Computed values

Calculations on CsPbBiTe3 (P21/m) with r2SCAN+rVV10 yield a volume of 40.6 Å^3/atom.
Calculations on the (010) surface of Ce3CI5 (P-1) (ending in I over I and CeI) with r²SCAN yield a mean tensile surface stress (τ_11 + τ_22)/2 of 0.0 N/m.